DFT results

We ran r²SCAN on Y<sub>2</sub>MnPt<sub>3</sub>Ge<sub>4</sub> (P-4m2) and found that its modulus of rigidity is 43.3 GPa, its elastic modulus is 117 GPa, its ν is 0.35, its density is 10.1 g/cm³, its bulk modulus (K) is 128 GPa and its universal anisotropy is 0.46.
When TlBr<sub>3</sub> (C2/m) is calculated with r²SCAN+rVV10, the modulus of rigidity is 7.2 GPa, the elastic modulus is 18.5 GPa, the ν is 0.29, the density is 5.72 g/cm³, the bulk modulus (K) is 14.0 GPa and the universal anisotropy is 0.68.